Computed values

1. LuBiO4 (space group P2/c), (001) surface, 8.1 Å film: vdW-DF2 surface electron affinity 6.58 eV
2. Ca5As4P4(010) surface (space group C2/m, No. 12), film thickness 18.1 Å: r²SCAN-L surface electron affinity 2.33 eV
3. LiCaGaN2 (space group P21/c), (102) surface, ending in LiGa over N, from the bulk band edges: HSE06 hybrid DFT surface electron affinity 0.27 eV
4. Cs6K3AlSb4(10-12) surface (space group P63/mmc, No. 194), terminated by half a plane of Cs over Sb, 2 K, Cs, 2 Cs, K, Al, 2 Cs, 2 Sb and 2 Sb, from the bulk band edges: HSE06 hybrid DFT surface electron affinity 0.98 eV